r2SCAN gives Co2AsP (space group P21/m) a mean Bader charge (Co) of 0.22 e, a mean Bader charge (As) of -0.17 e and a mean Bader charge (P) of -0.27 e.

r²SCAN+rVV10 predicts that C15H13Br4NO4 (space group P-1) has an energy above hull of 309 meV/atom, a cohesive energy of 4.72 eV/atom and a density of 2.27 g/cm³.

r²SCAN+rVV10 predicts that the (01-12) surface plane of Na2Sn(OH)6 (space group R-3) (H termination above O and Na) has an outer atoms move out from slab middle (H) of 0.14 Å.

r²SCAN+DMFT at 600 K with a fixed double counting gives the Mn-Fe-Al compound MnFeAl4 (space group P4/mmm) a magnetic ions' share of the states at the poorer edge of the gap by DMFT, taken as 0 if there is no gap or a wide band sets it of 0.00 %.

r²SCAN+rVV10 with dielectric-dependent hybrid r²SCAN band edges gives InGaP2 (112) [P-4m2] [zincblende (110)] grown on AlInP2 (100) [P-4m2] [zincblende (110)], coincidence cell 3 (remark: not checked against measurements) a valence offset (film less substrate) of 0.30 eV and a conduction offset (film less substrate) of -0.17 eV.

r²SCAN+rVV10 predicts that the cesium silver tin chloride Cs2AgSnCl6 (space group I4/mmm) has a wavelength (dip in reflectance) of 480 nm and a reflectance (dip in reflectance) of 7 %.

SevenNet-0 (machine-learned potential) gives the Ru-Al compound Ru5Al2 (space group R-3m) an energy of formation of -0.2 eV/atom.

HSE06 gives MnB2 (space group P6/mmm) (remark: doubtful: it includes the strain energy of another functional's geometry) an energy of formation of -0.1 eV/atom. As measured, it has a formation enthalpy of -94.2 kJ/mol (298 K).